Computed values

Crystal & Symmetry & Case & Method & Result \\
\hline
AlGe$_{2}$N$_{3}$ & Pmn2$_{1}$ & - & r²SCAN+rVV10 & ρ$_{calc}$ 4.68 g/cm^3; decomposition energy ΔE$_{d}$ (compound minus competing phases) 125 meV/atom; E$_{coh}$ per atom 4.94 eV atom⁻¹ \\
FeNiAg$_{2}$F$_{7}$ & Imma & - & r²SCAN+U & E above hull 9 meV/atom; ρ$_{calc}$ 5.30 g/cm^3 \\
Ca$_{5}$Ge$_{3}$O$_{11}$ & P$\bar{1}$ & - & DFT-r2SCAN & E above hull 10 meV/atom; E$_{coh}$ per atom 5.53 eV atom⁻¹; ρ$_{calc}$ 3.80 g/cm^3 \\
MgCoGe & Pnma & - & DFT-r2SCAN & plasma frequency 1.62 eV; RMS Fermi velocity 2.06 ×10⁵ m/s; resistivity–mean free path product (ρλ) 41.7 ×10⁻¹⁶ Ω m²; lowest Drude plasma frequency 1.45 eV; largest principal plasma frequency 1.76 eV; electrical resistivity times electron mean free path (ρ·λ) for transport along the best axis 38.2 ×10⁻¹⁶ Ω m² \\
rhombohedral Sb$_{2}$Te$_{3}$(0001) covered by cubic RuAl(110) & - & - & r²SCAN+rVV10 & shortest distance across the interface 2.61 Å; dipole-induced potential shift at the interface 0.32 eV \\
Ba2TaO4 & I4/mmm & at 6 GPa & SevenNet-0 (machine-learned potential) & lowest ω$_{opt}$(Γ) (< 0 if imaginary) 85.49 cm-1 \\
SnCdCuAgSe$_{4}$ & I$\bar{4}$ & - & r²SCAN+rVV10 & silver 4d density of states at the Fermi energy per eV per silver atom 0.002; copper 3d density of states at the Fermi energy per eV per copper atom 0.006; cadmium 4d density of states at the Fermi energy per eV per cadmium atom 0.00; tin 5s density of states at the Fermi energy per eV per tin atom 0.00; tin 5p density of states at the Fermi energy per eV per tin atom 0.00; selenium 4p density of states at the Fermi energy per eV per selenium atom 0.003 \\
Bi$_{2}$ScYO$_{8}$ & P2 & - & MACE-MPA-0 (machine-learned potential) & V/N 14.0 A^3/atom \\